Computed values

- Ta4FeRh (P4/mcc): r²SCAN (remark: metallic, and in good metals electrons carry most of the heat) ratio of bulk modulus to shear modulus 3.31, longitudinal sound velocity 4.57 km s⁻¹, S-wave velocity VS 2.12 km s⁻¹, vm 2.39 km s⁻¹, Debye temperature (ΘD) 280 K, minimum lattice thermal conductivity κ_min 0.76 W m-1 K-1
- In3(PO4)2 (I-43d): r²SCAN ratio of bulk modulus to shear modulus 3.15, longitudinal sound velocity 4.56 km s⁻¹, S-wave velocity VS 2.15 km s⁻¹, vm 2.42 km s⁻¹, Debye temperature (ΘD) 304 K, minimum lattice thermal conductivity κ_min 0.87 W m-1 K-1
- Sr3YZn4 (P4/mmm): r²SCAN (remark: metallic, and in good metals electrons carry most of the heat) ratio of bulk modulus to shear modulus 1.51, longitudinal sound velocity 3.73 km s⁻¹, S-wave velocity VS 2.22 km s⁻¹, vm 2.45 km s⁻¹, Debye temperature (ΘD) 243 K, minimum lattice thermal conductivity κ_min 0.50 W m-1 K-1
- Cr3Nb5Se20 (Pm): r²SCAN+rVV10 (remark: metallic, and in good metals electrons carry most of the heat) ratio of bulk modulus to shear modulus 1.54, longitudinal sound velocity 3.57 km s⁻¹, S-wave velocity VS 2.11 km s⁻¹, vm 2.33 km s⁻¹, Debye temperature (ΘD) 248 K, minimum lattice thermal conductivity κ_min 0.55 W m-1 K-1
- Ca2Pd2Si (Fdd2): r²SCAN (remark: metallic, and in good metals electrons carry most of the heat) ratio of bulk modulus to shear modulus 2.46, longitudinal sound velocity 4.57 km s⁻¹, S-wave velocity VS 2.35 km s⁻¹, vm 2.63 km s⁻¹, Debye temperature (ΘD) 284 K, minimum lattice thermal conductivity κ_min 0.68 W m-1 K-1
- Ce2AlGe6 (C2/m): r²SCAN (remark: metallic, and in good metals electrons carry most of the heat) ratio of bulk modulus to shear modulus 1.57, longitudinal sound velocity 4.60 km s⁻¹, S-wave velocity VS 2.70 km s⁻¹, vm 3.00 km s⁻¹, Debye temperature (ΘD) 322 K, minimum lattice thermal conductivity κ_min 0.72 W m-1 K-1
- BiMgSc2O6 (R3): r²SCAN ratio of bulk modulus to shear modulus 2.14, longitudinal sound velocity 6.57 km s⁻¹, S-wave velocity VS 3.53 km s⁻¹, vm 3.94 km s⁻¹, Debye temperature (ΘD) 508 K, minimum lattice thermal conductivity κ_min 1.4 W m-1 K-1
- ordered Sr0.5Ca0.5Ge2 (Immm): r²SCAN (remark: metallic, and in good metals electrons carry most of the heat) ratio of bulk modulus to shear modulus 1.98, longitudinal sound velocity 4.15 km s⁻¹, S-wave velocity VS 2.28 km s⁻¹, vm 2.54 km s⁻¹, Debye temperature (ΘD) 260 K, minimum lattice thermal conductivity κ_min 0.57 W m-1 K-1